First-principles data

We ran r²SCAN+U+rVV10 on Tl<sub>2</sub>MnBr<sub>4</sub>Cl (P4/mmm, No. 123) and found that its luminous transmittance T<sub>lum</sub> for a 10 nm thin film is 92 %, its hyperbolic window width is 0.14 eV and its average interband ε₂ between 800 and 2500 nm is 2.2.
We ran r²SCAN on Ru<sub>2</sub>HfSi (Cmcm, No. 63) and found that its mean atomic volume is 14.9 Å3/atom.
When Ca2Ni9O13 (Cm) is calculated with r²SCAN (remark: the magnetic order is undecided), the magnetic moment per atom is 0.08 μB per atom.
When Ag<sub>2</sub>Au<sub>4</sub>Ga<sub>3</sub> (Cmce, No. 64) is calculated with r²SCAN, the Ag 4d partial density of states at the Fermi level per eV per Ag atom is 0.049, the Au 5d partial density of states at the Fermi level per eV per Au atom is 0.098, the Ga 4s partial density of states at the Fermi level per eV per Ga atom is 0.11 and the Ga 4p partial density of states at the Fermi level per eV per Ga atom is 0.43.
When Ag<sub>2</sub>InGaTe<sub>4</sub> (I-4, No. 82) is calculated with Boltzmann equation in r²SCAN, the off-diagonal fraction κ<sub>OD</sub>/κ<sub>L</sub> at 300 K (BTE, r2SCAN) is 4.51 %, the max-to-min anisotropy ratio of the phonon thermal conductivity at 300 K from r²SCAN BTE calculations is 1.05, the lattice thermal conductivity along the least conductive direction at 300 K (BTE, r2SCAN) is 1.64 W/(m·K), the r2SCAN BTE mode-averaged phonon linewidth normalized by frequency at 300 K is 3.99 % and the isotropic average of the lattice thermal conductivity tensor at 300 K (Boltzmann transport, r2SCAN meta-GGA) is 1.70 W/(m·K).
We ran r²SCAN+rVV10 on Y5SnTe5 (C2/m) and found that its hyperbolic window width is 0.00 eV and its average interband ε₂ between 800 and 2500 nm is 3.5.
When the (301) surface of KTlTa2Te2O12 (Imm2) is calculated with r²SCAN (remark: may be polar), the γ<sub>surf</sub> is 1.06 J/m².
When electrons trapped by the film itself in non-crystalline Hf<sub>0.1667</sub>Si<sub>0.1667</sub>O<sub>0.6667</sub> (mean over sites) is calculated with HSE06 (remark: this method failed its lab check; a learned potential made the glass), the acceptor ionization energy (0/−) is 5.36 eV, the (0/−) thermodynamic transition level below the conduction band edge is 0.58 eV, the (−/2−) thermodynamic transition level above the valence band edge is 5.23 eV, the (−/2−) thermodynamic transition level below the conduction band edge is 0.71 eV, the (0/2−) thermodynamic transition level above the valence band edge is 5.29 eV and the (0/2−) thermodynamic transition level below the conduction band edge is 0.64 eV.
When NdCu4Au (F-43m) is calculated with r²SCAN, the Fermi-level density of states g(E<sub>F</sub>) in the presence of SOC is 0.35 per eV per atom.
When Ag<sub>2</sub>MnCl<sub>5</sub> (P1, No. 1) is calculated with HSE06 (remark: the magnetic order is undecided), the magnetic moment per atom is 0.00 μB per atom.
We ran r²SCAN+rVV10 with HSE06 band edges on a Sn substitutional on Sb in Ba<sub>4</sub>TiSb<sub>4</sub> (P4<sub>2</sub>/nmc, No. 137) and found that its free-to-bound emission linewidth at 300 K (hole capture in charge state -1) is 0.23 eV.
We ran r²SCAN on TiCoCuGa (F-43m) and found that its Ti 3d partial density of states at the Fermi level per eV per Ti atom is 0.74, its Co 3d partial density of states at the Fermi level per eV per Co atom is 0.38, its Cu 3d partial density of states at the Fermi level per eV per Cu atom is 0.17, its Ga 4s partial density of states at the Fermi level per eV per Ga atom is 0.010 and its Ga 4p partial density of states at the Fermi level per eV per Ga atom is 0.14.
We ran r²SCAN+U on GdYb<sub>2</sub>VO<sub>6</sub> (C2/m, No. 12) and found that its local magnetic moment on Gd is 6.81 μ_B, its local magnetic moment on Yb is -0.53 μ_B and its local magnetic moment on V is 0.89 μ_B.
We ran r²SCAN on Sc<sub>2</sub>MnPt<sub>3</sub>Si<sub>4</sub> (P-4m2, No. 115) and found that its Drude plasma energy ħΩ_p is 2.72 eV, its RMS Fermi velocity is 3.65 ×10⁵ m/s, its product of resistivity and mean free path is 26.7 ×10⁻¹⁶ Ω m², its smallest principal plasma frequency is 2.14 eV, its maximum plasma energy ħω_p is 2.97 eV and its product of resistivity and electron mean free path along the most favourable axis is 23.5 ×10⁻¹⁶ Ω m².
We ran r²SCAN+rVV10 on C<sub>17</sub>H<sub>15</sub>N<sub>3</sub>OS (P-1, No. 2) and found that its calculated band gap E<sub>g</sub> is 2.09 eV.
When KEuZnS<sub>3</sub> (Cmcm, No. 63) is calculated with r²SCAN+rVV10, the mean atomic volume is 24.9 Å3/atom.